Simulation summary

1. Sc3Al2B2 (Cmmm): r2SCAN meta-GGA unit cell volume 211.4 Å³, number of atoms in the cell 14, volume per atom 15.10 Å³
2. Sr2ZrNbO6 (P4/m): MACE-MPA-0 (machine-learned potential) unit-cell volume 139.6 Å³, number of formula units Z 1
3. La2TaO5(OH) (P21/c): HSE06 hybrid DFT volume of the conventional unit cell 491.2 Å³, number of atoms in the cell 40
4. Co3Pd (Pm-3m): SevenNet-0 (machine-learned potential) conventional cell volume 48.42 Å³, number of atoms in the cell 4
5. Sn2Sb2O5 (C2221): r2SCAN+rVV10 unit cell volume 2298 Å³, number of formula units Z 16
6. Ge3Sn2C3 (Fmm2): MACE-MPA-0 (machine-learned potential) unit cell volume (Z = 4) 521.1 Å³, volume per atom 16.29 Å³
7. Pb3Hf2O10 (Pbcn): r2SCAN meta-GGA unit cell volume (60 atoms) 785.4 Å³
8. tin dioxide (SnO2) (P42/nmc): DFT (PBE) volume of the unit cell (6 atoms) 72.25 Å³